Computed values

At the DFT-r2SCAN level, tetragonal Ru5Sc2Si2V (space group P4/mbm, #127) shows a mean interband ε2 from 800 to 2500 nm of 18.